* intermetallic HfRhPdZn (space group I-4m2, No. 119): r2SCAN plasma frequency 5.02 eV, rms Fermi velocity 7.20 ×10⁵ m/s, resistivity times mean free path 14.3 ×10⁻¹⁶ Ω m², lowest plasma frequency 2.89 eV, highest plasma frequency 7.68 eV, resistivity times mean free path along best axis 6.12 ×10⁻¹⁶ Ω m²
* Ca3Mn3N5 (calcium manganese nitride) (space group P-1, No. 2): r2SCAN formation energy -0.9 eV per atom
* Tl2GeO3 (space group Cmc21, No. 36): r2SCAN+rVV10 layer thickness between outermost nuclei 5.12 Å, layer spacing in the crystal 7.87 Å, shortest contact between layers 3.73 Å
* CoGaAlO4 (cobalt gallium aluminum oxide) (space group P41, No. 76), at a temperature of 600 K: r2SCAN+U frequency below which heat is carried (50%) 76 cm-1, frequency below which heat is carried (90%) 138 cm-1
* Al7BN8 (space group Cm, No. 8), zirconium at the aluminum position, Wyckoff 4b, (x, y, z) = (0.34, 0.24, 0.17): HSE06 (remark: further charges may be stable) transition level above valence band (+1/0) 3.67 eV, transition level below conduction band (+1/0) 1.39 eV, transition level above valence band (0/-1) 4.13 eV, transition level below conduction band (0/-1) 0.92 eV, transition level above valence band (-1/-3) 5.03 eV, transition level below conduction band (-1/-3) 0.02 eV
* Ag3Rh(PO4)2 (space group C2/m, No. 12): r2SCAN gap slope with pressure 36.7 meV/GPa, calculated gap slope with log volume -4.25 eV, calculated least direct gap slope with log volume -3.40 eV, hydrostatic bulk modulus 116 GPa
* LiNbO3-type ZnGeO3 (space group R3c): r2SCAN nearest neighbours (Ge–O) 1.87 Å, nearest neighbours (Zn–O) 1.97 Å
* Ti3B4 (space group Immm): r2SCAN product of λ and the phonons' mean square energy in r2SCAN, with any correction for spin-orbit coupling 632 meV², logarithmic mean energy of the phonons that couple 45.2 meV
* Fe3Ge (iron germanide) (space group Pmmn, No. 59): r2SCAN field gradient Vzz (Ge) 0.17 ×10²¹ V/m², field gradient's asymmetry (Ge) 0.90, quadrupole coupling size (Ge) 0.793 MHz, highest NQR line (Ge) 0.123 MHz
* Ba2ScO3F (space group I4mm, No. 107), zirconium at the scandium position, Δμ at the growth limit of lowest defect ΔHf: r2SCAN with HSE06 band edges (remark: further charges may be stable) formation energy with Fermi level at valence band top (charge +1) -3.62 eV
* a-B–Al–Mg–O (26.4 at.% B, 8.3 at.% Al, 6.6 at.% Mg and 58.7 at.% O): r2SCAN+rVV10 (remark: a learned potential made the glass) density 2.281 g/cm³, Young's modulus 59.205 GPa, mean coordination of the cations 3.637, mean bond length 1.621 Å, formation energy -2.734 eV/atom
* tantalum disilicide (10-11)/CdZnTe2(100) [zincblende (110)] interface: r2SCAN+rVV10 with HSE06 band edges (remark: this method failed a lab check: a barrier's change between two metals on one substrate) electron barrier 0.47 eV, hole barrier 1.06 eV
* amorphous In35Sn35Mg30 oxide: r2SCAN (remark: a learned potential made the glass) static dielectric constant 13.5
* Mg2CdAs2 (space group P63mc), (20-21) surface: r2SCAN (remark: perhaps lowered by a distortion) surface energy 0.6 J/m²
* vanadium(110) on top of tungsten carbide (10-10): r2SCAN+rVV10 work of separation 7.07 J/m², shortest distance across 1.87 Å, contact potential -0.473 eV
* hafnium(10-10) on top of lanthanum oxytelluride (102): r2SCAN+rVV10 (remark: this method failed a lab check: work of separation) work of separation 1.41 J/m²
* intermetallic Hf4Ag3Au (space group P4mm, No. 99): r2SCAN mean interband ε2 from 800 to 2500 nm 14
* stannite Cu2ZnSnS4: r2SCAN specific heat at 300 K 0.419 J/(g K)
* Ni2B (nickel boride) (space group Fm-3m, No. 225): r2SCAN (remark: metallic, and in good metals electrons carry most of the heat) bulk over shear modulus 3.01, longitudinal sound speed 6.86 km/s, transverse sound speed 3.29 km/s, mean sound speed 3.70 km/s, Debye temperature 524 K, minimum lattice thermal conductivity 1.7 W/(m K)
* Ti2Cu3Ga (space group P4/mmm): r2SCAN+SOC (remark: doubtful) density of states within about 0.2 eV of the Fermi level 0.467 states/eV per atom
* SrCaCu(PO4)2 (space group P-1): r2SCAN volume 12 Å³ per atom
* InAlNSb (space group P3m1, No. 156): vdW-DF-cx (remark: doubtful) mean Fermi velocity 3.915 10⁵ m/s
* I4/mcm AgAuF4(100) on I-42m Cu2CdSnS4(001): r2SCAN+rVV10 work of separation 0.404 J/m², shortest distance across 2.16 Å, interface dipole 1.14 eV
* CuMg30VO32 (space group P4/mmm): r2SCAN+U nearest neighbours (Mg–O) 2.00 Å, nearest neighbours (V–O) 2.06 Å, nearest neighbours (Cu–O) 2.16 Å
* intermetallic Mg6NiAu5 (space group Cmmm, No. 65): r2SCAN mean Bader charge (Mg) 1.61 e, mean Bader charge (Ni) -1.11 e, mean Bader charge (Au) -1.71 e
* LaTaO4 (lanthanum tantalum oxide) (space group I41/a, No. 88), positive charge carriers (holes): r2SCAN with spin–orbit coupling highest power factor over relaxation time (300 K) 25 ×10¹⁰ W/(m K² s), highest power factor over relaxation time (600 K) 29 ×10¹⁰ W/(m K² s), highest power factor over relaxation time (900 K) 29 ×10¹⁰ W/(m K² s)
* Sc6PS5 (space group C2/m, No. 12): r2SCAN daylight through a 10 nm film 79 %, width of hyperbolic range 0.00 eV, mean interband ε2 from 800 to 2500 nm 16
* Bi2As2STe5 (space group R3m, No. 160), using the Bi2Sb2STe5 cell parameters: HISS calculated band gap 0.7 eV
* LaAgGeTe3 (space group P21/m, No. 11), neutral antisite germanium on the tellurium sublattice (next to 1 Ag, 2 Ge and 3 La), vs. pure elements, 24 atoms/cell: MS-PBEl (remark: doubtful: it includes the strain energy of another functional's geometry) formation energy 2.4 eV
* Ba3AgBi4O12 (barium silver bismuth oxide) (space group Im-3, No. 204): r2SCAN least plasma energy over polarisations 3.86 eV, ratio of the second-greatest to the greatest of the three principal plasma energies 1, share of sunlight that a flat surface absorbs 52 %, transmittance of daylight through a film 10 nm thick 92 %, plasmonic quality −ε1/ε2 at 633 nm 0.00, reflectance at 633 nm 1 %
* Sc3O3N (space group P21/m, No. 11): r2SCAN with spin–orbit coupling valence spin splitting 0.00 meV, valence spin splitting coefficient α 0.00 eV Å, conduction spin splitting 0.00 meV, conduction spin splitting coefficient α 0.00 eV Å
* Y2ScMgC (yttrium scandium magnesium carbide) (space group P4/mmm, No. 123): r2SCAN volume 23 Å³ per atom